Simulation summary

| Crystal | Symmetry | Method | ρ [g/cm³] | Energy above the convex hull of competing phases [meV atom⁻¹] |
|---|---|---|---|---|
| Co2ReO6 | P4_2nm, #102 | r2SCAN+U | 7.36 | 115 |